DFT results

Task: estimate the r2SCAN with HSE06 band edges result for a sulfur-on-fluorine substitution in Y(CN2)F (P21/m) (remark: further charges may be stable).
Answer: zero-phonon line for electron capture in charge state 0 2.81 eV, lattice relaxation energy for electron capture by the 0 charge state 1.21 eV, mean phonon energy Eph for capture of an electron by the 0 charge state 72 meV, Huang–Rhys factor S (lower bound, electron capture, q = 0) 16.7, classical energy barrier to non-radiative electron capture by the defect in charge state 0 0.53 eV and emission peak energy for radiative electron capture in charge state 0 1.60 eV